First-principles data

revPBE gives Ta₂NbC₃ (P6̄) a volume of the unit cell of 74.27 Å³, a number of formula units Z of 1 and a volume per atom of 12.38 Å³.
PBE0-1/3 gives Cd4Mg2STe5 (P3m1) a cell volume of 390.6 Å³ and a number of formula units Z of 1.